DFT results

Crystal, Space group, Method, Result
CsErTe3Zn, Cmcm, HSE06+D3, cell volume V 799.0 Å³; number of formula units Z 4; volume per atom 33.29 Å³
MgO6Ra2Te, P63mc, r2SCAN, unit cell volume 295.6 Å³; number of formula units Z 2; volume per atom 14.78 Å³
BiNbS2Se2, Pm, PBE+D3(BJ), cell volume (6 atoms) 145.0 Å³
AlBr6GeRb, P312, LAK, volume of the unit cell 313.6 Å³; number of atoms in the cell 9